We ran PET-OMAD-S (machine-learned potential) on Sc2N (I41/amd) and found that its unit cell volume (12 atoms) is 187.8 Å³.

When lutetium(III) oxide (Pnma) is calculated with GGA-PBEsol, the unit cell volume (Z = 4) is 234.9 Å³ and the volume per atom is 11.75 Å³.

We ran r²SCAN on MgZnAsO4F (C2/c) and found that its unit cell volume is 358.0 Å³ and its number of atoms in the cell is 32.

When HgZn2AsI3 (Pm) is calculated with GGA-PBEsol, the unit-cell volume (7 atoms) is 234.1 Å³.

We ran rVV10 on InSbGeTe4 (R3m) and found that its unit cell volume (hexagonal axes) is 668.4 Å³, its number of formula units Z is 3 and its volume per atom is 31.83 Å³.

When AgBiF4 (P4/mmm) is calculated with r²SCAN, the unit cell volume (6 atoms) is 91.05 Å³.

We ran r²SCAN on Y2CSe (R-3m) and found that its volume of the unit cell (hexagonal axes, Z = 3) is 242.5 Å³.

We ran SCAN+rVV10 on B7N4As3 (I-4m2) and found that its unit cell volume is 247.2 Å³ and its number of formula units Z is 2.

We ran r²SCAN on dinickel nitride (P4/mmm) and found that its conventional cell volume (Z = 1) is 28.08 Å³ and its volume per atom is 9.360 Å³.

We ran GGA-PBEsol on NbHf3CN2 (Imm2) and found that its volume of the unit cell is 180.7 Å³ and its number of formula units Z is 2.

We ran GGA-PBE on rutile stannic oxide and found that its unit cell volume (Z = 2) is 75.66 Å³ and its volume per atom is 12.61 Å³.

When Ti5B8N (R-3m) is calculated with r²SCAN, the unit cell volume (hexagonal axes) is 364.1 Å³ and the number of atoms in the cell is 42.

When Zn3S2Se (P3m1) is calculated with Stillinger-Weber (force field), the cell volume V is 249.8 Å³ and the number of formula units Z is 2.

When Al4P3As (Pmm2) is calculated with r²SCAN, the unit-cell volume is 168.4 Å³, the number of formula units Z is 1 and the volume per atom is 21.05 Å³.

When ZnSrOTe (P6_3mc) is calculated with GGA-PBEsol, the unit cell volume is 182.4 Å³ and the number of atoms in the cell is 8.

When Na2Hg2O2(O2) (P-1) is calculated with r²SCAN, the unit cell volume (Z = 1) is 119.5 Å³ and the volume per atom is 14.94 Å³.

When NiDyGe (Pnma) is calculated with r²SCAN, the unit-cell volume (12 atoms) is 209.6 Å³.

We ran HSE06 on In2AsSeBr (P3m1) and found that its cell volume V is 152.2 Å³ and its number of formula units Z is 1.

We ran BLYP on BiRbO2 (R-3m) and found that its volume of the unit cell (hexagonal axes, Z = 3) is 239.2 Å³.

We ran GGA-PBE on V2CrLiO6 (C2/c) and found that its volume of the conventional unit cell (40 atoms) is 448.4 Å³.

We ran r²SCAN+rVV10 on BiIn2Se3I (R3m) and found that its unit cell volume (hexagonal axes) is 663.8 Å³ and its number of formula units Z is 3.

We ran r²SCAN+SOC on CoTe (P63/mmc) and found that its conventional cell volume is 69.01 Å³, its number of atoms in the cell is 4 and its volume per atom is 17.25 Å³.

We ran GGA-PBE on Ag2Sr3Te2 (R-3m) and found that its cell volume V (hexagonal axes) is 705.2 Å³ and its number of formula units Z is 3.

When Ir3Si (Fm-3m) is calculated with GGA-PBEsol, the volume of the conventional unit cell (16 atoms) is 224.7 Å³ and the volume per atom is 14.04 Å³.